First-principles data

monoclinic KRbCd2Sb2Cl12 (C2) / PET-OMat-S (machine-learned potential) / conventional cell volume (36 atoms): 1205 Å³
Mg$_3$S$_4$Zn (#215) / DFT (r2SCAN) / volume of the unit cell: 175.0 Å³ / number of formula units Z: 1
Cd$_6$STe$_5$ (#156) / DFT (r2SCAN) / unit-cell volume (12 atoms): 403.6 Å³
BOs$_2$W (#62) / DFT (PBE) / unit-cell volume (Z = 4): 202.1 Å³